Compound	Symmetry	System	Functional	Result
Ti5Si4	P4_12_12	-	r²SCAN	net magnetic moment μ 0.0 Bohr magnetons per atom
Zn2Cu5Ni	P4/mmm	-	r²SCAN	elastic stiffness C11 191 GPa; elastic stiffness C12 138 GPa; elastic stiffness C13 141 GPa; elastic stiffness C33 187 GPa; elastic stiffness C44 87.5 GPa; elastic stiffness C66 87.7 GPa
Na4OI2	I4/mmm	-	r²SCAN	Pugh's ratio B/G 1.64; P-wave velocity V_P 3.50 km/s; transverse elastic wave velocity v_t 2.03 km/s; average sound velocity 2.25 km/s; Debye temp. 231 K; κ_min 0.50 W m-1 K-1
Ni4PtFeMn4	P4mm	-0.8% biaxial strain parallel to (001)	GGA-PBEsol	DOS near E_F (about ±0.2 eV) 0.892 states/eV per atom; spin polarization near E_F -30.09 %; highest spin magnetic moment among all atomic sites 3.437 Bohr magnetons; strain-induced change in total energy 0.471 meV atom⁻¹; mean in-plane normal stress in the tension-positive convention -0.619 GPa
NiRu2W	I4/mmm	fixed WCo2Ni cell	r²SCAN	DOS near E_F (about ±0.2 eV) 0.824 states/eV per atom; average Fermi velocity 4.901 10⁵ m/s; highest spin magnetic moment among all atomic sites 0.000 Bohr magnetons
AuNi4Zr	F-43m	-	HISS	bulk modulus B_0 206 GPa
NpSbSe	P4/nmm	neutral Sb self-interstitial, cell size N_atoms = 24	r²SCAN	DOS near E_F (about ±0.4 eV) 0.577 states/eV per atom; spin polarization near E_F 61.57 %; total spin moment m_s of the cell 30.34 Bohr magnetons; highest spin magnetic moment among all atomic sites 3.867 Bohr magnetons
BaAs3	P2_1/c	-	MACE-MPA-0 (machine-learned potential)	volume per atom 30 Å^3/atom
Ga2CaS4	Cccm	-	r2SCAN shifted to the HSE06 gap	long-wavelength index of refraction 2.27; optical permittivity ε_opt 5.14; refractive index at a wavelength of 589 nm 2.35; double refraction at long wavelengths 0.159; birefringence at 589 nm 0.179; Abbe number 21
ordered SnPbS0.5TeSe0.5	Pm	-	rev-vdW-DF2	E_form -0.4 eV atom⁻¹
Mn(HSO4)2·H2O	P21/c	-	r2SCAN+U+rVV10 shifted to the HSE06 gap	refractive index along c* at a wavelength of 589 nm 1.58; refractive index at 589 nm for light polarized along a 1.62; refractive index along the b axis at 589 nm 1.62
beta-ZrNBr	-	Zr monovacancy	r2SCAN+rVV10 with HSE06 band edges	(3-/4-) CTL above the VBM 1.53 eV; (3-/4-) CTL below the CBM 0.83 eV